Simulation summary

According to MACE-MPA-0 (machine-learned potential), Cd3P2O8 (P-1) has a volume of the unit cell of 181.5 Å³ and a number of formula units Z of 1.
According to r²SCAN+U+rVV10, CsMnTiBr₆ (C2, #5) has a cell volume (Z = 2) of 651.1 Å³.